Crystal; Symmetry; Theory; Superconducting temperature by isotropic Eliashberg theory [K]; expt.
Lu3S4; I4/mmm; isotropic Eliashberg theory in PBEsol; 0.0; -
ThSnSb; P4/nmm; isotropic Eliashberg theory in PBEsol; 0.6; -
LaAc3Ni2Pd2; Pmm2; isotropic Eliashberg theory in PBEsol; 0.5; -
antiperovskite Sc3InN; Pm-3m; isotropic Eliashberg theory in PBEsol; 0.0; -
C15 YPt2; -; isotropic Eliashberg theory in PBEsol; 0.8; superconducting temperature 1.57 K (C15)
RaSr; Pm-3m; isotropic Eliashberg theory in PBEsol; 0.0; -
Nb4CuBe; P4/mcc; isotropic Eliashberg theory in r2SCAN; 2.3; -
Th2PtSi3; Imm2; isotropic Eliashberg theory in PBEsol; 0.0; -
Mo4ReP5; P-6m2; isotropic Eliashberg theory in r2SCAN; 0.5; -
LiCaAl4; R-3m; isotropic Eliashberg theory in PBEsol; 2.2; -
Y2MgTlPb2; Immm; isotropic Eliashberg theory in PBEsol; 0.2; -
Tl2In; I4/mmm; isotropic Eliashberg theory in r2SCAN; 3.8; -